Calculated properties

compound; space group; functional; result
Ra2PbSn2S5; P-1; r2SCAN+rVV10; "conventional cell volume 587.2 Å³; number of formula units Z 2"
MnCu₄C₂S₂; P1, #1; r2SCAN+rVV10; "conventional cell volume 771.1 Å³; number of atoms in the cell 54"
La₂BiSb; P4/mmm, #123; HSE06; "conventional cell volume 142.5 Å³; number of formula units Z 1"
TiV₃O₈; P2/m, #10; PBEsol; "conventional cell volume 118.1 Å³; number of atoms in the cell 12"
K₂Na₄Sr₁₂O₁₅; P-3m1, #164; vdW-DF-cx; conventional cell volume (33 atoms) 569.9 Å³
Mg₂OS; Pmmn, #59; HISS; "conventional cell volume (8 atoms) 109.8 Å³; volume per atom 13.72 Å³"
CaO; -; rigid-ion Morse (force field); "conventional cell volume 108.9 Å³; number of formula units Z 4"
Zr8Co2NiPd; P422; AM05; conventional cell volume (Z = 1) 216.9 Å³